{"compound": "Gd2TiO5", "space_group": "P2_1/c", "method": "r2SCAN meta-GGA", "enthalpy of formation [eV/atom]": -3.62}
{"compound": "Y2TiInN", "space_group": "P4/mmm", "method": "r2SCAN+D3(BJ)", "enthalpy of formation [eV/atom]": -1.13}
{"compound": "MnSn2S4", "space_group": "Cmmm", "method": "r2SCAN meta-GGA", "enthalpy of formation [eV/atom]": -0.55}
{"compound": "NiPd2Au2", "space_group": "I4/mmm", "method": "r2SCAN+rVV10", "enthalpy of formation [eV/atom]": -0.04}
{"compound": "Hf4ZnAlN2", "space_group": "P-6m2", "method": "MS0", "remark": "doubtful: it includes the strain energy of another functional's geometry", "enthalpy of formation [eV/atom]": -1.06}
{"compound": "Al2GaP3", "space_group": "Immm", "method": "r2SCAN meta-GGA", "enthalpy of formation [eV/atom]": -0.25}
{"compound": "Y15CoO16(O2)8", "space_group": "Cm", "method": "PBE0", "enthalpy of formation [eV/atom]": -2.93}
{"compound": "Fe3CoPt2", "space_group": "P4/mmm", "method": "rVV10", "remark": "doubtful: it includes the strain energy of another functional's geometry", "enthalpy of formation [eV/atom]": -0.07}